Compound	Space group	Theory	Remark	Result
Nb6CuAsP	No. 174	PET-MAD-S 1.6 (machine-learned potential)	-	volume of the unit cell (Z = 1) 148.1 Å³; volume per atom 16.46 Å³
HfCr9	No. 123	r2SCAN+rVV10	-	volume of the unit cell (10 atoms) 137.1 Å³
YScIn2N4	No. 1	PBE	-	volume of the unit cell 210.1 Å³; number of formula units Z 2
MgTlBi	No. 216	LDA	-	volume of the unit cell 338.8 Å³; number of atoms in the cell 12; volume per atom 28.23 Å³
Y3CoAlS7	No. 173	SevenNet-0 (machine-learned potential)	-	volume of the unit cell 489.0 Å³; number of atoms in the cell 24; volume per atom 20.37 Å³
Sr3ZrRuO7	No. 107	PBEsol	-	volume of the unit cell (Z = 2) 331.4 Å³
MoCo2B4	Immm	PBEsol	-	volume of the unit cell (14 atoms) 112.3 Å³
B2 muriate of potash	-	PBE	-	volume of the unit cell 55.80 Å³; number of formula units Z 1; volume per atom 27.90 Å³
VNO2F6	No. 65	rev-vdW-DF2	-	volume of the unit cell 249.6 Å³; number of formula units Z 2
Cu2ZnGeTeSe3	No. 8	r²SCAN	-	volume of the unit cell 369.3 Å³; number of atoms in the cell 16; volume per atom 23.08 Å³
LaNiRuGe2	No. 129	PET-OMat-S (machine-learned potential)	-	volume of the unit cell 180.6 Å³; number of atoms in the cell 10
CSi3	No. 187	r2SCAN+rVV10	-	volume of the unit cell (Z = 2) 117.9 Å³
Li3As	P63/mmc	PET-OMAD-S (machine-learned potential)	-	volume of the unit cell 125.9 Å³; number of atoms in the cell 8
LaAlPAs	No. 160	MACE-MPA-0+D3(BJ) (machine-learned potential)	-	volume of the unit cell (hexagonal axes) 673.3 Å³; number of formula units Z 6
Mg3Cd4Se7	No. 160	HSE12	-	volume of the unit cell (hexagonal axes, Z = 3) 1165 Å³
CoNiGeSi	Pmm2	PET-OMat-S (machine-learned potential)	doubtful: it relaxed to a cell whose proportions differ from the given one's by over 8%	volume of the unit cell (4 atoms) 49.11 Å³
InGa2AlSb4	I-42m	SevenNet-0 (machine-learned potential)	-	volume of the unit cell 507.3 Å³; number of formula units Z 2
Sc5RuAl2	No. 55	r²SCAN	-	volume of the unit cell (16 atoms) 321.0 Å³
InSc2Zr	No. 123	PBEsol	-	volume of the unit cell (4 atoms) 89.11 Å³
InPd	No. 187	PET-OMat-S (machine-learned potential)	-	volume of the unit cell 37.62 Å³; number of atoms in the cell 2
Sn3S4Te2	No. 12	r2SCAN+D3(BJ)	-	volume of the unit cell 491.0 Å³; number of atoms in the cell 18
MgAlIO6	P42nm	r²SCAN	-	volume of the unit cell (Z = 2) 182.0 Å³
ScPb2NbO6	No. 123	PBEsol	-	volume of the unit cell (10 atoms) 132.9 Å³
Ge3S2Se	Cmcm	r²SCAN	-	volume of the unit cell 514.5 Å³; number of formula units Z 4
orthorhombic calcium zirconium oxide	-	r²SCAN	-	volume of the unit cell 257.8 Å³; number of formula units Z 4
pyrite-type zinc diselenide	-	HSEsol	-	volume of the unit cell (Z = 4) 242.9 Å³
NiTaP2	No. 194	PBEsol	-	volume of the unit cell 109.5 Å³; number of formula units Z 2
LaHfIr2	No. 123	HISS	-	volume of the unit cell 78.77 Å³; number of atoms in the cell 4
Nb3Si2	No. 127	PBEsol	-	volume of the unit cell 156.1 Å³; number of atoms in the cell 10
La3Cu2Sn2	No. 71	PBEsol	-	volume of the unit cell (Z = 2) 370.1 Å³
TaNbC2	No. 174	PBEsol	-	volume of the unit cell 143.2 Å³; number of formula units Z 3
Li2InRhO4	No. 10	HSE06	-	volume of the unit cell (Z = 1) 80.34 Å³